{"compound": "Mg2CdSe3", "space_group": "Cmc2_1", "method": "r²SCAN+rVV10", "atomic volume [Å3/atom]": 27}
{"compound": "BaMnBr6", "space_group": "C2/c", "method": "r²SCAN+U+rVV10", "μ_0M [T]": 0.14}
{"compound": "ordered HfSnSe0.5S0.5", "space_group": "P4mm", "method": "N12", "E_f [eV/atom]": -0.7}
{"compound": "SrLa5Mg6", "space_group": "Immm", "method": "DFT-r2SCAN", "average Sr Bader charge [e]": 1.11, "average La Bader charge [e]": 0.63, "average Mg Bader charge [e]": -0.71}
{"compound": "ZrCuAu2", "space_group": "Pmmn", "method": "DFT-r2SCAN", "imaginary part of the dielectric constant due to interband transitions at 0.5 eV": 51, "imaginary part of the dielectric constant due to interband transitions at 0.75 eV": 29, "imaginary part of the dielectric constant due to interband transitions at 1 eV": 25, "imaginary part of the dielectric constant due to interband transitions at 1.25 eV": 25, "imaginary part of the dielectric constant due to interband transitions at 1.5 eV": 20, "imaginary part of the dielectric constant due to interband transitions at 2 eV": 19}
{"compound": "Sr3Sn2O7(100)/AgCl(100)", "method": "r²SCAN+rVV10", "work of separation [J m-2]": 1.04, "shortest nearest-neighbor distance across the interface [Å]": 2.39, "interface dipole barrier [eV]": -2.48}
{"compound": "ScTi2TaC4", "space_group": "I4/mmm", "method": "DFT-r2SCAN", "imaginary part of the dielectric constant due to interband transitions at 3 eV": 14, "imaginary part of the dielectric constant due to interband transitions at 5 eV": 9.8}
{"compound": "Mg8Sc8Sn8PN23", "space_group": "P1", "method": "DD-r²SCANH", "calculated largest spacing between adjacent energy levels near the Fermi level [eV]": 3.312, "calculated HOMO-LUMO gap [eV]": 3.312}
{"compound": "ordered InP0.625Sb0.375", "space_group": "P1", "system": "point defect As_Sb (site 1 of 3), 1/6 substitution", "method": "DFT-HSE06", "remark": "doubtful: it includes the strain energy of another functional's geometry", "energy of substitution [eV]": -0.4}
{"compound": "Zr5GeSb3", "space_group": "P6_3/mcm", "method": "DFT-r2SCAN", "imaginary part of the dielectric constant due to interband transitions at 3 eV": 14, "imaginary part of the dielectric constant due to interband transitions at 5 eV": 12}
{"compound": "glassy Hf2Si2N2O5", "system": "point defect O_i, ⟨…⟩ over sites", "method": "DFT-r2SCAN", "remark": "the same calculation in HSE06 failed its lab check in oxides; a learned potential made the glass", "(+/0) defect level above the top of the valence band [eV]": 0.21, "(0/-) defect level above the top of the valence band [eV]": 1.10, "(-/2-) defect level above the top of the valence band [eV]": 0.70, "(0/2-) defect level above the top of the valence band [eV]": 0.90}
{"compound": "SrMg2ZnIn4", "space_group": "R-3m", "method": "DFT-r2SCAN", "Zn–In nearest-neighbor distance [Å]": 2.81, "Mg–In nearest-neighbor distance [Å]": 2.97, "Sr–In nearest-neighbor distance [Å]": 3.47}
{"compound": "Hf2ZrNiCu2Ga3", "space_group": "Amm2", "method": "DFT-r2SCAN", "Zr quadrupolar coupling constant C_Q (absolute value) [MHz]": 35.0, "highest zero-field quadrupole resonance frequency of the Zr nuclei [MHz]": 10.1, "main component V_zz of the EFG tensor at Ni [×10²¹ V/m²]": -2.59, "electric field gradient asymmetry η at the nickel nucleus": 0.03, "Ni quadrupolar coupling constant C_Q (absolute value) [MHz]": 10.1, "highest zero-field quadrupole resonance frequency of the Ni nuclei [MHz]": 5.06}
{"compound": "Zr2MnAg", "space_group": "P4/mmm", "method": "DFT-r2SCAN", "μ_Zr [μ_B]": -0.51, "μ_Mn [μ_B]": 3.62}
{"compound": "Sc12Ni6Zn", "space_group": "Im-3", "method": "DFT-r2SCAN", "magnetic moment per atom [μ_B/atom]": 0.1}
{"compound": "zinc-blende MgSe", "space_group": "F-43m", "method": "full matrix elements in PBEsol, on HSE06's bands", "full-matrix-element electron mobility [cm²/Vs]": 330, "hole mobility calculated with full matrix elements [cm²/Vs]": 17}
{"compound": "Au2O(SeO3)2", "space_group": "Pba2", "method": "DFT-HSE06", "calculated band gap E_g [eV]": 3.0}
{"compound": "BaNi2P4(011) surface", "space_group": "Immm", "system": "without spin polarization", "method": "DFT-r2SCAN", "surface energy [J m-2]": 0.9}
{"compound": "YMg7Cu5", "space_group": "Imm2", "method": "DFT-r2SCAN", "main component V_zz of the EFG tensor at Y [×10²¹ V/m²]": 1.14, "electric field gradient asymmetry η at the yttrium nucleus": 0.70}
{"compound": "AgNi2VS4", "space_group": "P-42m", "method": "PBEsol+DMFT", "largest long-lived d-shell local moment in the paramagnetic state [μ_B]": 0.455, "highest instantaneous on-site magnetic moment of the d electrons [μ_B]": 1.764}
{"compound": "YVO3", "space_group": "P6_3cm", "system": "T/K = 300", "method": "r²SCAN+U", "wavenumber below which vibrational modes carry 50% of the heat current [cm-1]": 73, "wavenumber below which vibrational modes carry 90% of the heat current [cm-1]": 149}
{"compound": "ordered Zr0.5Ti0.5O2", "space_group": "P2/c", "system": "point defect V_O, Wyckoff position 4g (0.24, 0.08, 0.59)", "method": "DD-RSH-CAM", "remark": "further charges may be stable", "(2+/+) defect level above the top of the valence band [eV]": 4.16, "(2+/+) defect level below the bottom of the conduction band [eV]": 1.47, "(+/0) defect level above the top of the valence band [eV]": 4.78, "(+/0) defect level below the bottom of the conduction band [eV]": 0.85}
{"compound": "Cs2ThW3O12", "space_group": "R-3m", "method": "DFT-r2SCAN", "E_f [eV/atom]": -2.6}
{"compound": "NaAg5Cl12", "space_group": "P-1", "method": "r²SCAN+rVV10", "m_e* [m_e]": 22.00}